r2SCAN+rVV10 predicts that Cl6Cs2GeSr in Fm-3m has a highest-frequency Cl NQR line of 6.47 MHz. r²SCAN gives Ba2CaTeO6 in Fm-3m a highest-frequency O NQR line of 1.78 MHz.